DFT results

Zn$_2$Pd$_2$Ba$_3$ (space group Immm) by PBEsol → cell volume V 397.0 Å³, number of formula units Z 2
diniobium trioxide (space group R$\bar{3}$c) by r2SCAN → cell volume V (hexagonal axes) 348.9 Å³, number of formula units Z 6
Zr$_4$Sn$_3$HfC$_2$ (space group Fmmm) by MACE-MPA-0 (machine-learned potential) → cell volume V (Z = 4) 793.0 Å³
HgMg$_6$O$_7$ (space group R$\bar{3}$m) by PET-MAD-S 1.6 (machine-learned potential) → cell volume V (hexagonal axes) 418.6 Å³, number of atoms in the cell 42